Computed values

Q: What does r2SCAN + spin-orbit coupling give for free holes in SnCaBa2Te4 [No. 10]?
A: The maximum PF/τ at room temperature is 19 ×10¹⁰ W/(m K² s), the maximum PF/τ at 600 K is 26 ×10¹⁰ W/(m K² s) and the maximum PF/τ at 900 K is 27 ×10¹⁰ W/(m K² s).

Task: estimate the r²SCAN result for SnIr2Mg2 [No. 15].
Answer: ε_2 at 3 eV excluding the intraband (Drude) term 14 and ε_2 at 5 eV excluding the intraband (Drude) term 9.5

Q: What does HSE06 give for PbLiBrF2 [No. 63]?
A: The theoretical min. direct gap is 5.17 eV, the theoretical electronic band gap E_g with SOC included is 4.24 eV and the theoretical min. direct gap (incl. SOC) is 4.54 eV.

Task: estimate the HSE06+D3 result for TiZr2S3Se3 [No. 146] (+0.5% [11-20] uniaxial strain).
Answer: atomic volume 23.4 Å^3/atom

Q: What does r²SCAN give for InCo5 [No. 65]?
A: The unscreened Drude plasma frequency ħω_p is 6.56 eV, the smallest principal Drude plasma energy ħω_p is 5.94 eV, the lowest plasmon energy is 14.33 eV, the −Re(ε)/Im(ε) at a wavelength of 633 nm is 0.69, the opaque-surface solar absorptance α_sol is 31 % and the daylight transmittance of a 10 nm film is 31 %.

Task: estimate the r²SCAN result for ZnTi3Zr [No. 63].
Answer: 4d orbital population per Zr atom (occupied states) 3.6, barycentre of the filled part of the Zr 4d band referenced to the Fermi energy -1.47 eV, 3d orbital population per Ti atom (occupied states) 2.9, barycentre of the filled part of the Ti 3d band referenced to the Fermi energy -1.12 eV, 3d orbital population per Zn atom (occupied states) 9.9 and barycentre of the filled part of the Zn 3d band referenced to the Fermi energy -7.20 eV

Q: What does PBEsol give for Ag4SrBa3Se6 [No. 8] (remark: without LO-TO splitting)?
A: The highest-frequency Γ mode without LO–TO splitting is 174 cm^-1.

Task: estimate the r²SCAN result for SnGa7Ba2 [No. 115].
Answer: Tc with μ* = 0.10 0.43 K and Tc with μ* = 0.16 0.00 K

Task: estimate the r²SCAN result for Dy2B4O9 [P-1] (remark: without LO-TO splitting).
Answer: highest-frequency Γ mode without LO–TO splitting 1387 cm^-1

Task: estimate the r²SCAN result for PtSrSi2 [No. 166].
Answer: intraband plasma frequency 4.62 eV, root mean square (RMS) electron velocity on the Fermi surface 7.96 ×10⁵ m/s, ρλ 18.6 ×10⁻¹⁶ Ω m², lowest Drude plasma frequency 3.33 eV, Drude plasma energy (maximum over directions) 5.15 eV and ρλ product along the best axis 15.1 ×10⁻¹⁶ Ω m²

Task: estimate the PET-OMAD-S (machine-learned potential) result for Y2Ga4ScAlN8 [Amm2] (-2% uniaxial strain along [001]).
Answer: strain-induced change in total energy 1.263 meV per atom and axial stress under uniaxial loading (tensile positive) -1.403 GPa

Q: What does r²SCAN give for RbAu(IO3)4 [C2] (remark: signs depend on the cell's orientation)?
A: The 43 component of the linear electro-optic tensor r is -7.51 pm/V, the 61 component of the linear electro-optic tensor r is -6.18 pm/V, the 22 component of the linear electro-optic tensor r is -5.09 pm/V, the 32 component of the linear electro-optic tensor r is -4.51 pm/V, the 12 component of the linear electro-optic tensor r is -2.75 pm/V and the 41 component of the linear electro-optic tensor r is -1.52 pm/V.

Q: What does r²SCAN give for AlIn3P4 [No. 215]?
A: The mean on-site force constant Φ_ii of In is 146 N/m, the mean on-site force constant Φ_ii of Al is 159 N/m and the mean on-site force constant Φ_ii of P is 172 N/m.

Task: estimate the HSE06 + spin-orbit coupling result for PtSiSb [No. 61].
Answer: intrinsic conductivity per unit relaxation time (σ/τ) at room temperature 0.0016 ×10¹⁸ per Ω m s, intrinsic conductivity per unit relaxation time (σ/τ) at T = 600 K 0.20 ×10¹⁸ per Ω m s and intrinsic conductivity per unit relaxation time (σ/τ) at T = 900 K 1.3 ×10¹⁸ per Ω m s

Task: estimate the r²SCAN result for Rh3La5 [No. 62].
Answer: E_f -0.63 eV per atom

Q: What does HSE06 give for antimony at the hafnium position in amorphous aluminum-hafnium-oxygen (25 at.% Al, 12.5 at.% Hf and 62.5 at.% O) (mean value for the sites sampled) (remark: this method missed its lab check; a learned potential made the glass)?
A: The E_vert(-1→0) referenced to the valence band maximum is 1.08 eV and the vertical transition level (-1 → 0), depth below the conduction band minimum is 4.65 eV.

Task: estimate the r²SCAN result for a dilute solid solution of copper in L12 scandium trialuminide (remark: it replaces Al; with a chemical potential of -0.33 eV for the replaced atom).
Answer: solution energy E_sol (elemental solute reference) -0.24 eV

Task: estimate the r2SCAN+U result for Ni2GaO5B ludwigite.
Answer: average frequency weighted by the Ni partial VDOS 233 cm^-1, average frequency weighted by the Ga partial VDOS 232 cm^-1, average frequency weighted by the B partial VDOS 899 cm^-1 and average frequency weighted by the O partial VDOS 507 cm^-1

Task: estimate the r²SCAN result for Sn2Hf6Si [No. 189].
Answer: intraband plasma frequency 2.90 eV, root mean square (RMS) electron velocity on the Fermi surface 4.50 ×10⁵ m/s, ρλ 26.3 ×10⁻¹⁶ Ω m², lowest Drude plasma frequency 1.81 eV, Drude plasma energy (maximum over directions) 4.33 eV and ρλ product along the best axis 11.6 ×10⁻¹⁶ Ω m²

Q: What does HSE06 give for congolite (iron chlorine boracite)?
A: The largest sphere-integrated Fe moment magnitude is 3.42 μB.

Task: estimate the r²SCAN result for the Pd5B2 (10-11) surface [No. 164].
Answer: γ_surf 1.45 J/m2

Q: What does HSE06 give for ScBaO3 [No. 221]?
A: The theoretical single-spin-channel band gap is 6.63 eV.

Task: estimate the r²SCAN result for thortveitite-type cadmium pyrovanadate.
Answer: mean on-site force constant Φ_ii of Cd 128 N/m, mean on-site force constant Φ_ii of V 755 N/m and mean on-site force constant Φ_ii of O 234 N/m

Q: What does r2SCAN+rVV10 give for ZnHg2Tl2S4 [No. 15]?
A: The theoretical band-gap energy is 1.28 eV.

Q: What does TASK give for Mo2Ga3S7 [No. 174]?
A: The theoretical offset of the lowest direct gap above the band gap from the TASK meta-GGA is 0.38 eV.

Q: What does r²SCAN give for Ba2DyOsO6 [Fm-3m] (remark: 4f levels left out)?
A: The formation energy relative to the convex hull is 0.0 meV per atom, the theoretical density is 8.19 g/cm^3, the total magnetization excluding 4f moments is 0.00 μB per formula unit and the formation energy per atom including spin-orbit coupling is -2.779 eV per atom.

Q: What does r²SCAN give for Ta3Ca2Li2O10 [No. 139]?
A: The d_NN(Ta–O) is 1.88 Å, the d_NN(Li–O) is 2.06 Å and the d_NN(Ca–O) is 2.52 Å.

Task: estimate the r²SCAN result for LaTaRh2Sb2 [Pmn21].
Answer: formation energy relative to the convex hull 54 meV per atom, E_coh 5.50 eV per atom, theoretical density 9.40 g/cm^3 and formation energy per atom including spin-orbit coupling -0.852 eV per atom

Q: What does HSE06 + spin-orbit coupling give for free holes in bismuth octaborate [No. 2]?
A: The 600 K Seebeck coefficient when doped to 1e+18 carriers per cubic centimeter is 615 μV/K, the 600 K Seebeck coefficient when doped to 1e+19 carriers per cubic centimeter is 417 μV/K, the 600 K Seebeck coefficient when doped to 1e+20 carriers per cubic centimeter is 221 μV/K and the 600 K Seebeck coefficient when doped to 1e+21 carriers per cubic centimeter is 64 μV/K.

Task: estimate the HISS+SOC result for the (11-20) surface of Ba2SnTe3 [P-3m1] (7.1 Å film).
Answer: theoretical smallest direct gap 0.956 eV

Task: estimate the r²SCAN result for Zr4CSb2As [P-3m1].
Answer: ratio of absorption cross-section to particle volume for a small sphere suspended in water at wavelengths of 400 to 700 nm 15 μm²/μm³ and ratio of absorption cross-section to particle volume for a small sphere suspended in water at wavelengths of 700 to 1350 nm 5.1 μm²/μm³

Task: estimate the r²SCAN result for ZnLiF3 [No. 161].
Answer: band gap pressure coefficient 37.5 meV/GPa, theoretical dE_g/d ln V -3.04 eV, theoretical derivative of the smallest direct gap with respect to ln V -3.04 eV and bulk modulus B 81.1 GPa